{"compound": "BaN4U2", "space_group": "#227", "method": "r2SCAN", "total magnetic moment per atom [μ_B/atom]": 0.3}
{"compound": "Cr3O5", "space_group": "P-1", "method": "r2SCAN+U", "total magnetic moment per atom [μ_B/atom]": 0.0}
{"compound": "F6Mn2Sn", "space_group": "#162", "method": "r2SCAN+U", "total magnetic moment per atom [μ_B/atom]": 0.0}
{"compound": "As3CoIr4La2", "space_group": "#115", "method": "r2SCAN", "total magnetic moment per atom [μ_B/atom]": 0.3}
{"compound": "CuMgMnPtSe4", "space_group": "#164", "method": "r2SCAN+rVV10", "remark": "the magnetic order is undecided", "total magnetic moment per atom [μ_B/atom]": 0.0}
{"compound": "IrNi5", "space_group": "#12", "method": "r2SCAN", "total magnetic moment per atom [μ_B/atom]": 0.8}
{"compound": "As2TeY3", "space_group": "#12", "method": "r2SCAN", "total magnetic moment per atom [μ_B/atom]": 0.0}
{"compound": "Cl6KMnNa", "space_group": "#5", "system": "parallel magnetic moments", "method": "PBEsol+U", "total magnetic moment per atom [μ_B/atom]": 0.3}
{"compound": "Co2FeSi", "space_group": "#225", "measured": "saturation moment per atom = 1.5 μB (L2_1, 5 K, bulk, prepared at 1000 C)", "method": "revPBE+D3", "total magnetic moment per atom [μ_B/atom]": 1.4}
{"compound": "perovskite CuF3Rb", "space_group": "#140", "method": "r2SCAN+U", "total magnetic moment per atom [μ_B/atom]": 0.0}
{"compound": "Fe6SiB", "space_group": "P21/m", "method": "r2SCAN", "total magnetic moment per atom [μ_B/atom]": 1.8}
{"compound": "BiScSe3", "space_group": "#160", "method": "r2SCAN", "total magnetic moment per atom [μ_B/atom]": 0.0}